At the r2SCAN+rVV10 with HSE06 band edges level, the R-3c AlF3(10-14)/P3_221 SiO2(01-11) heterojunction shows a barrier height for holes going from the film to the substrate of -3.36 eV and a barrier height for electrons going from the substrate to the film of -0.475 eV.

At the r2SCAN+rVV10 with HSE06 band edges level, the Fm-3m CdF2(111)/Fd-3m Si(111) heterojunction shows a barrier height for holes going from the film to the substrate of -4.56 eV and a barrier height for electrons going from the substrate to the film of -0.450 eV. In the lab, the interface of Si with CdF2 shows a conduction band offset of 0.6 eV (Si's edge is the higher, film, across a thin CaF2 layer on Si(111), XPS).

At the r2SCAN+rVV10 with HSE06 band edges level, the P2_1/c Ba2TiO4(10-1)/Fm-3m CsF(110) heterojunction shows a barrier height for holes going from the film to the substrate of 2.39 eV and a barrier height for electrons going from the substrate to the film of 0.81 eV.

According to r2SCAN+rVV10 with HSE06 band edges, the P6_3/mmc WSe2(0001)/I-42d ZnSnP2(101) heterojunction has a barrier height for holes going from the film to the substrate of 0.369 eV and a barrier height for electrons going from the substrate to the film of 0.0672 eV.

At the r2SCAN+rVV10 with HSE06 band edges level, the P-3m1 Ge2Sb2Te5(0001)/Fm-3m PbSe(111) heterojunction shows a barrier height for holes going from the film to the substrate of -0.38 eV.

At the r2SCAN+rVV10 with HSE06 band edges level, the R-3m YOF(0001)/Pnma Ca2Ge(100) heterojunction shows a barrier height for holes going from the film to the substrate of -5.96 eV and a barrier height for electrons going from the substrate to the film of 0.00 eV.

At the r2SCAN+rVV10 with HSE06 band edges level, the 4H SiC(10-10)/Fm-3m MgO(100) heterojunction shows a barrier height for holes going from the film to the substrate of 1.63 eV and a barrier height for electrons going from the substrate to the film of -1.92 eV.

According to r2SCAN+rVV10 with HSE06 band edges, the Pbam PbZrO3(100)/P-4m2 HgCdTe2(100) [zincblende (110)] heterojunction has a barrier height for holes going from the film to the substrate of -0.838 eV and a barrier height for electrons going from the substrate to the film of 2.26 eV.

At the r2SCAN+rVV10 with HSE06 band edges level, the Fddd Sc2Se3(001)/Fm-3m Ar(100) heterojunction shows a barrier height for holes going from the film to the substrate of 6.17 eV and a barrier height for electrons going from the substrate to the film of -2.99 eV.

At the r2SCAN+rVV10 with HSE06 band edges level, the P-4m2 Ga2AsP(100) [zincblende (110)]/R-3m KErS2(10-14) heterojunction (remark: 4f levels left out) shows a barrier height for holes going from the film to the substrate of 1.22 eV and a barrier height for electrons going from the substrate to the film of -0.221 eV.

At the r2SCAN+rVV10 with HSE06 band edges level, the Fm-3m CdO(100)/R-3m BaGeF6(01-12) heterojunction shows a barrier height for holes going from the film to the substrate of 4.36 eV and a barrier height for electrons going from the substrate to the film of -3.32 eV.

According to r2SCAN+rVV10 with HSE06 band edges, the Fm-3m MgS(100)/R-3m MgCN2(01-12) heterojunction has a barrier height for holes going from the film to the substrate of 0.462 eV and a barrier height for electrons going from the substrate to the film of -0.730 eV.

According to DFT-HSE06, the F-43m AlAs(110)/F-43m GaAs(110) heterojunction has a barrier height for holes going from the film to the substrate of -0.55 eV. When the interface of GaAs with AlAs is measured, the valence band offset is 0.42 eV (in size).

At the r2SCAN+rVV10 with HSE06 band edges level, the P4_2/mnm TiO2(110)/Fm-3m Li2Te(110) heterojunction shows a barrier height for holes going from the film to the substrate of -2.45 eV and a barrier height for electrons going from the substrate to the film of -1.99 eV.

At the r2SCAN+rVV10 with HSE06 band edges level, the P2_1/c TaON(11-1)/Fm-3m RbCl(100) heterojunction shows a barrier height for holes going from the film to the substrate of 1.18 eV and a barrier height for electrons going from the substrate to the film of -2.03 eV.

At the r2SCAN+rVV10 with HSE06 band edges level, the Fd-3m MgAl2O4(110)/Pbam Bi2Al4O9(100) heterojunction shows a barrier height for holes going from the film to the substrate of -1.37 eV and a barrier height for electrons going from the substrate to the film of 2.04 eV.

According to r2SCAN+rVV10 with HSE06 band edges, the Pnna BiNbO4(010)/P-4m2 Si3Ge(112) [diamond structure (110)] heterojunction has a barrier height for holes going from the film to the substrate of -3.34 eV.

According to r2SCAN+rVV10 with HSE06 band edges, Fm-3m BaS(100) on Pcca BiGaO3(100) has a barrier height for holes going from the film to the substrate of 0.973 eV and a barrier height for electrons going from the substrate to the film of 1.10 eV.

At the r2SCAN+rVV10 with HSE06 band edges level, Cmc21 Ag2GeS3(010) on P42/mnm MgF2(110) shows a barrier height for holes going from the film to the substrate of 4.95 eV and a barrier height for electrons going from the substrate to the film of -3.06 eV.

At the r2SCAN+rVV10 with HSE06 band edges level, the Fm-3m NaF(100)/I4_1/amd HfSiO4(110) heterojunction shows a barrier height for holes going from the film to the substrate of -0.0748 eV and a barrier height for electrons going from the substrate to the film of 1.47 eV.

At the r2SCAN+rVV10 with HSE06 band edges level, Fd-3m Si(100) on Fd-3m Ge(100), fit 2 shows a barrier height for holes going from the film to the substrate of -0.902 eV and a barrier height for electrons going from the substrate to the film of -0.457 eV. As measured, the interface of Si with Ge has a valence band offset of 0.81 eV (Ge's edge is the higher, strained Ge on (001) Si) and a conduction band offset of 0.26 eV (in size, capacitance-voltage).

At the r2SCAN+rVV10 with HSE06 band edges level, the P6_3/mmc BaAgSb(0001)/P4_12_12 SiO2(101) heterojunction shows a barrier height for holes going from the film to the substrate of 4.85 eV and a barrier height for electrons going from the substrate to the film of -2.35 eV.

At the r2SCAN+rVV10 with HSE06 band edges level, Fm-3m Na2Te(110) on I41/amd TiO2(101) shows a barrier height for holes going from the film to the substrate of 2.72 eV and a barrier height for electrons going from the substrate to the film of 1.85 eV.

According to r2SCAN+rVV10 with HSE06 band edges, the Pca2_1 ZrO2(110)/P2/c ScNbO4(110) heterojunction has a barrier height for holes going from the film to the substrate of 0.105 eV and a barrier height for electrons going from the substrate to the film of 0.470 eV.

At the r2SCAN+rVV10 with HSE06 band edges level, the F-43m YNiBi(110)/F-43m SiC(110) heterojunction shows a barrier height for holes going from the film to the substrate of 1.61 eV and a barrier height for electrons going from the substrate to the film of -0.39 eV.

At the r2SCAN+rVV10 with HSE06 band edges level, the F-43m InAs(110)/Pn-3m Cu2O(110) heterojunction shows a barrier height for holes going from the film to the substrate of 0.36 eV and a barrier height for electrons going from the substrate to the film of -1.30 eV.

At the r2SCAN+rVV10 with HSE06 band edges level, Fm-3m Rb2O(100) on Pnna GeAsSe(001) shows a barrier height for holes going from the film to the substrate of 1.28 eV and a barrier height for electrons going from the substrate to the film of 1.75 eV.

According to r2SCAN+rVV10 with HSE06 band edges, the Pnma LaInO3(100)/Fd-3m Co3O4(110) heterojunction has a barrier height for holes going from the film to the substrate of -1.17 eV and a barrier height for electrons going from the substrate to the film of -0.03 eV.

At the r2SCAN+rVV10 with HSE06 band edges level, Pa-3 RuTe2(110) on Pm-3m K3AuO(110) shows a barrier height for holes going from the film to the substrate of -0.10 eV and a barrier height for electrons going from the substrate to the film of -0.81 eV.

According to DFT-HSE06, the I-42d CuAlS2(110)/F-43m GaP(110) heterojunction (remark: not checked against measurements) has a barrier height for holes going from the film to the substrate of -0.50 eV and a barrier height for electrons going from the substrate to the film of 0.41 eV.

At the r2SCAN+rVV10 with HSE06 band edges level, the Fd-3m MgAl2O4(111)/P4_2/mnm SnO2(101) heterojunction, lattice match 2 shows a barrier height for holes going from the film to the substrate of 1.69 eV and a barrier height for electrons going from the substrate to the film of 6.11 eV.

According to r2SCAN+rVV10 with HSE06 band edges, P-3m1 SnS2(0001) on R-3m RbTmS2(10-14) (remark: 4f levels left out) has a barrier height for holes going from the film to the substrate of -1.68 eV and a barrier height for electrons going from the substrate to the film of -2.58 eV.